When Ru3CoCe2 (No. 166) is calculated with DFT (r2SCAN), the Ce 5d partial density of states at the Fermi level per eV per Ce atom is 0.33, the Ce 4f partial density of states at the Fermi level per eV per Ce atom is 1.12, the Co 3d partial density of states at the Fermi level per eV per Co atom is 0.90 and the Ru 4d partial density of states at the Fermi level per eV per Ru atom is 0.73.